DFT results

InGa2Sn2 [P4/mbm] by r2SCAN -> electronic density of states N(EF) with SO coupling 0.51 per eV per atom
BiNiSe [P3m1] by r2SCAN+rVV10 -> electronic density of states N(EF) with SO coupling 0.44 per eV per atom
SrCa₃Au₂ intermetallic [C2/m] by r2SCAN -> electronic density of states N(EF) with SO coupling 0.66 per eV per atom
Hf2AgZn6 [P6/mmm] by r2SCAN -> electronic density of states N(EF) with SO coupling 0.48 per eV per atom
Ag₂FeTeO₆ [P2₁/c] by r2SCAN+U -> electronic density of states N(EF) with SO coupling 0.15 per eV per atom
strontium hafnium niobium oxide Sr₂HfNbO₆ [Fm3̄m] by r2SCAN -> electronic density of states N(EF) with SO coupling 0.24 per eV per atom
barium tantalum sulfide Ba₃Ta₂S₇ [Cmmm] by r2SCAN+rVV10 -> electronic density of states N(EF) with SO coupling 0.26 per eV per atom
Sn2Se3 [R-3c] by r2SCAN+rVV10 -> electronic density of states N(EF) with SO coupling 0.53 per eV per atom
Ca₄Pt₃Bi₈ intermetallic [P4̄m2] by r2SCAN+rVV10 -> electronic density of states N(EF) with SO coupling 0.51 per eV per atom
V11Pt [Immm] by r2SCAN -> electronic density of states N(EF) with SO coupling 1.02 per eV per atom, atomisation energy per atom including spin-orbit effects 4.87 eV/atom
CuAuZn₄ intermetallic [C2/m] by r2SCAN -> electronic density of states N(EF) with SO coupling 0.21 per eV per atom
YPt6Cu [P4/mmm] by r2SCAN -> electronic density of states N(EF) with SO coupling 0.92 per eV per atom, atomisation energy per atom including spin-orbit effects 5.39 eV/atom